Computed values

ScUTe3 (Cmcm)
functional: r2SCAN+rVV10
mean Bader atomic volume of scandium: 11.7 Å^3
mean Bader atomic volume of uranium: 23.7 Å^3
mean Bader atomic volume of tellurium: 38.1 Å^3